## V$_3$Co$_7$ intermetallic (space group C2/m), +0.5% biaxial strain in the (100) plane
DFT (r2SCAN) results
first-shell V bond distance (max.): 2.729 Å
strain perpendicular to the (100) plane: -0.378 %